compound & space group & method & result \\
\hline
tetragonal Sc$_5$Co$_2$As & I4/mcm, No. 140 & DFT-r2SCAN & Sc 3d PDOS per atom integrated over occupied states 1.9; DOS-weighted average of E − E$_F$ over occupied Sc 3d states -1.65 eV; Co 3d PDOS per atom integrated over occupied states 7.9; DOS-weighted average of E − E$_F$ over occupied Co 3d states -1.96 eV; As 4s PDOS per atom integrated over occupied states 1.6; DOS-weighted average of E − E$_F$ over occupied As 4s states -11.55 eV \\
tetragonal Ti$_{12}$PtIn$_3$ & P4/mmm, No. 123 & DFT-r2SCAN & In 5p PDOS per atom integrated over occupied states 2.9; DOS-weighted average of E − E$_F$ over occupied In 5p states -2.43 eV \\
monoclinic AgGe$_5$Te$_6$ & C2/m, No. 12 & r²SCAN+rVV10 & Ag 4d PDOS per atom integrated over occupied states 9.8; DOS-weighted average of E − E$_F$ over occupied Ag 4d states -4.40 eV; Ge 4s PDOS per atom integrated over occupied states 1.8; DOS-weighted average of E − E$_F$ over occupied Ge 4s states -7.47 eV; Ge 4p PDOS per atom integrated over occupied states 2.2; Te 5s PDOS per atom integrated over occupied states 1.8 \\
C6H20N4Si & P-1 & r²SCAN+rVV10 & C 2p PDOS per atom integrated over occupied states 3.3; occupied C 2p band center relative to the valence band maximum -5.28 eV \\
monoclinic Sc$_3$Cu$_2$Al$_4$ & C2/m, No. 12 & DFT-r2SCAN & Sc 3d PDOS per atom integrated over occupied states 1.9; DOS-weighted average of E − E$_F$ over occupied Sc 3d states -1.78 eV; Cu 3d PDOS per atom integrated over occupied states 9.7; DOS-weighted average of E − E$_F$ over occupied Cu 3d states -3.36 eV; Al 3p PDOS per atom integrated over occupied states 2.6; DOS-weighted average of E − E$_F$ over occupied Al 3p states -2.69 eV \\
monoclinic Ba$_3$IrIn & P2$_1$/c, No. 14 & DFT-r2SCAN & Ba 5p PDOS per atom integrated over occupied states 6.0; DOS-weighted average of E − E$_F$ over occupied Ba 5p states -14.24 eV; Ir 5d PDOS per atom integrated over occupied states 8.5; DOS-weighted average of E − E$_F$ over occupied Ir 5d states -2.14 eV; In 5s PDOS per atom integrated over occupied states 1.6; DOS-weighted average of E − E$_F$ over occupied In 5s states -5.17 eV \\
Rb2Th(AsO4)2 & P21/c & DFT-r2SCAN & Rb 4p PDOS per atom integrated over occupied states 6.0; occupied Rb 4p band center relative to the valence band maximum -8.20 eV; Th 6d PDOS per atom integrated over occupied states 1.3; occupied Th 6d band center relative to the valence band maximum -2.75 eV; Th 5f PDOS per atom integrated over occupied states 0.6; occupied Th 5f band center relative to the valence band maximum -1.55 eV \\
monoclinic Bi$_3$SnSe$_6$ & P2$_1$/m, No. 11 & r²SCAN+rVV10 & Se 4p PDOS per atom integrated over occupied states 4.5; DOS-weighted average of E − E$_F$ over occupied Se 4p states -2.40 eV \\
rhombohedral K$_3$Sc$_3$NpS$_8$ & R-3m, No. 166 & r²SCAN+rVV10 & K 3p PDOS per atom integrated over occupied states 6.0; occupied K 3p band center relative to the valence band maximum -13.61 eV; Sc 3d PDOS per atom integrated over occupied states 1.6; Np 6d PDOS per atom integrated over occupied states 2.4; Np 5f PDOS per atom integrated over occupied states 3.9; occupied Np 5f band center relative to the valence band maximum -0.80 eV \\
hexagonal ordered Ta$_{0.5}$Nb$_{0.5}$Te$_2$ & P-6m2, No. 187 & r²SCAN+rVV10 & Te 5p PDOS per atom integrated over occupied states 4.2; DOS-weighted average of E − E$_F$ over occupied Te 5p states -2.78 eV \\
monoclinic Pb$_3$Ga$_{10}$GeO$_{20}$ & C2/m, No. 12 & DFT-r2SCAN & Pb 6s PDOS per atom integrated over occupied states 1.8; occupied Pb 6s band center relative to the valence band maximum -5.13 eV; Pb 6p PDOS per atom integrated over occupied states 0.8; occupied Pb 6p band center relative to the valence band maximum -2.46 eV; Ga 4s PDOS per atom integrated over occupied states 0.5; occupied Ga 4s band center relative to the valence band maximum -5.74 eV \\
alpha-stannous selenide & - & r²SCAN+rVV10 & Sn 5s PDOS per atom integrated over occupied states 1.8; occupied Sn 5s band center relative to the valence band maximum -5.85 eV; Sn 5p PDOS per atom integrated over occupied states 1.9; Se 4p PDOS per atom integrated over occupied states 4.5; occupied Se 4p band center relative to the valence band maximum -2.85 eV \\
K3Os(SO2)(CN)4·H2O & P-1 & r²SCAN+rVV10 & K 3p PDOS per atom integrated over occupied states 6.0; occupied K 3p band center relative to the valence band maximum -12.16 eV; Os 5d PDOS per atom integrated over occupied states 6.8; occupied Os 5d band center relative to the valence band maximum -2.94 eV; C 2p PDOS per atom integrated over occupied states 2.5; occupied C 2p band center relative to the valence band maximum -3.98 eV \\
cubic MgCr$_4$S$_8$ & F-43m, No. 216 & DFT-r2SCAN & Cr 3d PDOS per atom integrated over occupied states 4.7; DOS-weighted average of E − E$_F$ over occupied Cr 3d states -2.31 eV; S 3p PDOS per atom integrated over occupied states 4.7; DOS-weighted average of E − E$_F$ over occupied S 3p states -2.91 eV \\
monoclinic Ba$_2$Mg$_9$Al$_3$ & C2/c, No. 15 & DFT-r2SCAN & Ba 5p PDOS per atom integrated over occupied states 6.0; DOS-weighted average of E − E$_F$ over occupied Ba 5p states -13.80 eV; Al 3p PDOS per atom integrated over occupied states 3.8; DOS-weighted average of E − E$_F$ over occupied Al 3p states -1.89 eV \\
triclinic C$_{26}$H$_{27}$NO$_4$ & P1, No. 1 & r²SCAN+rVV10 & C 2p PDOS per atom integrated over occupied states 2.8; occupied C 2p band center relative to the valence band maximum -5.21 eV; H 1s PDOS per atom integrated over occupied states 0.7; occupied H 1s band center relative to the valence band maximum -5.76 eV; O 2p PDOS per atom integrated over occupied states 4.3; occupied O 2p band center relative to the valence band maximum -4.65 eV \\
orthorhombic La$_3$FeC$_3$ & Cmcm, No. 63 & DFT-r2SCAN & La 5d PDOS per atom integrated over occupied states 2.0; La 4f PDOS per atom integrated over occupied states 0.2; DOS-weighted average of E − E$_F$ over occupied La 4f states -2.04 eV; Fe 3d PDOS per atom integrated over occupied states 6.6; DOS-weighted average of E − E$_F$ over occupied Fe 3d states -3.12 eV; C 2p PDOS per atom integrated over occupied states 3.2 \\
Ba3As4P & Pnma & r²SCAN+rVV10 & Ba 5p PDOS per atom integrated over occupied states 6.0; DOS-weighted average of E − E$_F$ over occupied Ba 5p states -13.81 eV; As 4s PDOS per atom integrated over occupied states 1.8; DOS-weighted average of E − E$_F$ over occupied As 4s states -10.50 eV; As 4p PDOS per atom integrated over occupied states 4.2; DOS-weighted average of E − E$_F$ over occupied As 4p states -2.50 eV \\
Ba5Ag4In & P4/mmm & DFT-r2SCAN & Ba 5p PDOS per atom integrated over occupied states 6.0; DOS-weighted average of E − E$_F$ over occupied Ba 5p states -14.33 eV; Ag 4d PDOS per atom integrated over occupied states 9.9; DOS-weighted average of E − E$_F$ over occupied Ag 4d states -4.86 eV; In 5s PDOS per atom integrated over occupied states 1.7; DOS-weighted average of E − E$_F$ over occupied In 5s states -4.95 eV \\
orthorhombic Mo$_3$Mn$_3$B$_4$ & Amm2, No. 38 & DFT-r2SCAN & Mo 4d PDOS per atom integrated over occupied states 5.2; DOS-weighted average of E − E$_F$ over occupied Mo 4d states -3.49 eV; Mn 3d PDOS per atom integrated over occupied states 5.7; DOS-weighted average of E − E$_F$ over occupied Mn 3d states -2.51 eV; B 2p PDOS per atom integrated over occupied states 2.6; DOS-weighted average of E − E$_F$ over occupied B 2p states -4.54 eV \\
triclinic PdSeBr$_2$ & P-1, No. 2 & r²SCAN+rVV10 & Pd 4d PDOS per atom integrated over occupied states 8.9; occupied Pd 4d band center relative to the valence band maximum -2.36 eV; Se 4p PDOS per atom integrated over occupied states 3.9; occupied Se 4p band center relative to the valence band maximum -3.71 eV; Br 4p PDOS per atom integrated over occupied states 5.2; occupied Br 4p band center relative to the valence band maximum -2.47 eV \\
trigonal AgZnCrF$_6$ & P-31c, No. 163 & r²SCAN+U & Ag 4d PDOS per atom integrated over occupied states 10; occupied Ag 4d band center relative to the valence band maximum -0.65 eV; Zn 3d PDOS per atom integrated over occupied states 10; occupied Zn 3d band center relative to the valence band maximum -4.74 eV; Cr 3d PDOS per atom integrated over occupied states 3.9; occupied Cr 3d band center relative to the valence band maximum -2.76 eV \\
rhombohedral K$_2$MnNb$_6$Cl$_{18}$ & R-3, No. 148 & r²SCAN+U & K 3p PDOS per atom integrated over occupied states 6.0; occupied K 3p band center relative to the valence band maximum -14.22 eV; Mn 3d PDOS per atom integrated over occupied states 5.2; occupied Mn 3d band center relative to the valence band maximum -4.16 eV; Nb 4d PDOS per atom integrated over occupied states 3.8; occupied Nb 4d band center relative to the valence band maximum -3.06 eV \\
monoclinic C$_6$H$_5$Cl$_2$NO & P2$_1$/c, No. 14 & r²SCAN+rVV10 & N 2p PDOS per atom integrated over occupied states 3.1; occupied N 2p band center relative to the valence band maximum -6.63 eV; Cl 3p PDOS per atom integrated over occupied states 5.4; occupied Cl 3p band center relative to the valence band maximum -1.36 eV \\